Q: What does DD-r2SCANH with spin-orbit coupling give for chalcopyrite AgAlTe$_2$?
A: The difference between the lowest direct and fundamental band gaps (E$_{dir}$ − E$_g$) in DD-r2SCANH is 0.00 eV.

Task: estimate the DD-r2SCANH with spin-orbit coupling result for Ca2Pt3O8 (space group R-3m).
Answer: difference between the lowest direct and fundamental band gaps (E$_{dir}$ − E$_g$) in DD-r2SCANH 0.16 eV